Ni7O8 [Fm-3m] by r2SCAN meta-GGA -> conventional cell volume (60 atoms) 562.8 Å³
CsI2 [C2/m] by vdW-DF2 -> unit cell volume 691.0 Å³, number of atoms in the cell 12, volume per atom 57.58 Å³
SnLiAsTe [Pca2_1] by r2SCAN meta-GGA -> unit cell volume 476.3 Å³, number of atoms in the cell 16
CoFe3Sc2 [P6_3/mmc] by r2SCAN meta-GGA -> cell volume 174.5 Å³, number of formula units Z 2